Simulation summary

When a random alloy of NbP<sub>0.25</sub>V<sub>0.75</sub>O<sub>5</sub> in Pnma is calculated with r2SCAN, the mixing energy per atom (ΔE<sub>mix</sub>) is 4.0 meV atom⁻¹, the symmetric Margules parameter W is 0.149 eV per shared site, the ρ<sub>calc</sub> is 3.33 g/cm^3 and the relative volume deviation from Vegard's law is -2.6 %. When a random alloy of In<sub>1.5</sub>Lu<sub>0.5</sub>Si<sub>2</sub>O<sub>7</sub> in C2/m is calculated with r2SCAN, the mixing energy per atom (ΔE<sub>mix</sub>) is 2.7 meV atom⁻¹, the symmetric Margules parameter W is 0.080 eV per shared site, the ρ<sub>calc</sub> is 5.33 g/cm^3 and the relative volume deviation from Vegard's law is 0.0 %. When a random alloy of Gd<sub>0.5</sub>Lu<sub>0.5</sub>TaO<sub>4</sub> in P2/c is calculated with r2SCAN, the mixing energy per atom (ΔE<sub>mix</sub>) is 3.0 meV atom⁻¹, the symmetric Margules parameter W is 0.071 eV per shared site, the net spin magnetic moment per atom is 0.00 μB/atom, the ρ<sub>calc</sub> is 9.28 g/cm^3 and the relative volume deviation from Vegard's law is 0.0 %. When a random alloy of Ru<sub>0.25</sub>Ta<sub>1.75</sub>O<sub>5</sub> in C2/c is calculated with r2SCAN, the mixing energy per atom (ΔE<sub>mix</sub>) is 18.3 meV atom⁻¹, the symmetric Margules parameter W is 0.584 eV per shared site, the net spin magnetic moment per atom is 0.00 μB/atom, the ρ<sub>calc</sub> is 8.45 g/cm^3 and the relative volume deviation from Vegard's law is 0.4 %. We ran r2SCAN on a random alloy of Y<sub>1.75</sub>Gd<sub>0.25</sub>WO<sub>6</sub> in P2<sub>1</sub>2<sub>1</sub>2<sub>1</sub> and found that its mixing energy per atom (ΔE<sub>mix</sub>) is 0.4 meV atom⁻¹, its symmetric Margules parameter W is 0.018 eV per shared site, its net spin magnetic moment per atom is 0.00 μB/atom, its ρ<sub>calc</sub> is 6.71 g/cm^3 and its relative volume deviation from Vegard's law is 0.0 %. When a random alloy of MgGe<sub>0.25</sub>Ti<sub>0.75</sub>O<sub>3</sub> in R-3 is calculated with r2SCAN, the mixing energy per atom (ΔE<sub>mix</sub>) is 11.4 meV atom⁻¹, the symmetric Margules parameter W is 0.304 eV per shared site, the ρ<sub>calc</sub> is 4.15 g/cm^3 and the relative volume deviation from Vegard's law is 0.1 %. We ran r2SCAN on a random alloy of Cr<sub>0.278</sub>V<sub>0.722</sub>Si<sub>2</sub> in P6<sub>2</sub>22 and found that its mixing energy per atom (ΔE<sub>mix</sub>) is 9.2 meV atom⁻¹, its symmetric Margules parameter W is 0.138 eV per shared site, its net spin magnetic moment per atom is 0.04 μB/atom, its ρ<sub>calc</sub> is 4.85 g/cm^3 and its relative volume deviation from Vegard's law is 0.2 %. When a random alloy of MgSe<sub>0.896</sub>Te<sub>0.104</sub> in P6<sub>3</sub>mc is calculated with r2SCAN+rVV10, the mixing energy per atom (ΔE<sub>mix</sub>) is 6.4 meV atom⁻¹, the symmetric Margules parameter W is 0.138 eV per shared site, the ρ<sub>calc</sub> is 3.36 g/cm^3 and the relative volume deviation from Vegard's law is -0.1 %. We ran r2SCAN on a random alloy of Ni<sub>3</sub>Ge<sub>0.5</sub>Ga<sub>0.5</sub> in Pm-3m and found that its mixing energy per atom (ΔE<sub>mix</sub>) is -1.2 meV atom⁻¹, its symmetric Margules parameter W is -0.019 eV per shared site, its net spin magnetic moment per atom is 0.16 μB/atom, its ρ<sub>calc</sub> is 9.28 g/cm^3 and its relative volume deviation from Vegard's law is 0.0 %.